When amorphous In56Sn27Ga17 oxide is calculated with r²SCAN with HSE06's shift (remark: a learned potential made the glass), the RI at 633 nm is 2.092.
When a-Sn₀.₅₂In₀.₂₄Mg₀.₂₄O₁.₆₄ is calculated with r²SCAN with HSE06's shift (remark: a learned potential made the glass), the RI at 633 nm is 2.018.